Computed values

Ba2CaAl2As4 (space group C2/m); PET-OMAD-S (machine-learned potential); unit-cell volume 471.2 Å³; number of atoms in the cell 18
chalcopyrite MgSiAs2 (space group I-42d); r2SCANh; volume of the conventional unit cell (16 atoms) 372.2 Å³
ordered GaTe0.5S0.5 (space group R-3m); PET-OMat-S (machine-learned potential); conventional cell volume (hexagonal axes) 267.1 Å³; number of atoms in the cell 12
Mg2RhPd (space group Fm-3m); DFT (r2SCAN); conventional cell volume (Z = 4) 241.4 Å³; volume per atom 15.09 Å³
TiFeAl2 (space group F-43m); DFT-PBEsol; volume of the unit cell (16 atoms) 212.2 Å³; volume per atom 13.26 Å³
LaNbO4 (space group Cmc21); MACE-MPA-0+D3(BJ) (machine-learned potential); cell volume V (24 atoms) 332.9 Å³; volume per atom 13.87 Å³
ordered In0.4Ga0.4Al0.2Sb0.2As0.8 (space group Cm); DFT-PBE; unit-cell volume (20 atoms) 542.8 Å³
YRuSn2 (space group Cmcm); DFT-PBEsol; conventional cell volume 337.8 Å³; number of atoms in the cell 16; volume per atom 21.11 Å³
ordered Cd0.2Zn0.8Te0.8S0.2 (space group I-4); hybrid DFT (HSE06); cell volume V (20 atoms) 560.2 Å³
rock-salt GaTe; DFT (r2SCAN); unit cell volume (8 atoms) 201.1 Å³; volume per atom 25.14 Å³
Na2HfO3 (space group C2/c); DFT-PBEsol; conventional cell volume 354.0 Å³; number of atoms in the cell 24; volume per atom 14.75 Å³
Sc2Ir2Al (space group Immm); DFT (r2SCAN); conventional cell volume 176.9 Å³; number of formula units Z 2